Calculated properties

DFT (r2SCAN) run on Ca2Cu3AuGa4 (P-4m2) finished: color coordinate L* = 89, a* value = -1, CIELAB b* = 5, C* = 5
r²SCAN+rVV10 run on V2CSe2 (P-3m1) finished: color coordinate L* = 74, a* value = -3, CIELAB b* = 0.00, C* = 3
DFT (r2SCAN) run on Ta4Fe3 (P6/mmm) finished: color coordinate L* = 81, a* value = 1, CIELAB b* = -2, C* = 2
DFT (r2SCAN) run on ZrCu4Zn8 (I4/mmm) finished: color coordinate L* = 79, a* value = 7, CIELAB b* = 6, C* = 9
DFT (r2SCAN) run on CaYPd2 (Fm-3m) finished: color coordinate L* = 79, a* value = 4, CIELAB b* = 18, C* = 18
r²SCAN+rVV10 run on SiTeSe (C2/m) finished: color coordinate L* = 62, a* value = 9, CIELAB b* = 18, C* = 20
DFT (r2SCAN) run on Ba3Mg3Sn8 (Immm) finished: color coordinate L* = 76, a* value = -1, CIELAB b* = -2, C* = 2
DFT (r2SCAN) run on Co2Ir (Cmcm) finished: color coordinate L* = 86, a* value = -1, CIELAB b* = 0.00, C* = 1
DFT (r2SCAN) run on Mg5Zn3 (I4/mmm) finished: color coordinate L* = 95, a* value = 0.00, CIELAB b* = -1, C* = 1
DFT (r2SCAN) run on CdPd2PtO6 (Cmmm) finished: color coordinate L* = 73, a* value = -1, CIELAB b* = 7, C* = 7
r²SCAN+rVV10 run on MgHf4Te8 (R-3m) finished: color coordinate L* = 64, a* value = 9, CIELAB b* = 14, C* = 17
DFT (r2SCAN) run on Sc4RhPdCu2 (R-3m) finished: color coordinate L* = 68, a* value = 4, CIELAB b* = 14, C* = 14